DFT results

| compound | symmetry | functional | density of states at the Fermi level [per eV per atom] |
|---|---|---|---|
| Ti₃MoPt | Cmcm, No. 63 | r2SCAN meta-GGA | 0.62 |
| Co₂Se₂ICl | Pmm2, No. 25 | r2SCAN+rVV10 | 0.12 |
| ScZrPt₂Sn₂ | R3m, No. 160 | r2SCAN meta-GGA | 0.53 |
| Pd4In3Ga4 | Immm | r2SCAN meta-GGA | 0.35 |
| EuPdIn₂ | Cmcm, No. 63 | r2SCAN meta-GGA | 0.59 |
| Y₈Ge₃SeS₄ | R-3m, No. 166 | r2SCAN meta-GGA | 0.22 |
| MgMnPt₂ | P4/mmm, No. 123 | r2SCAN meta-GGA | 0.26 |
| NdRe₂ Laves phase | - | r2SCAN meta-GGA | 0.75 |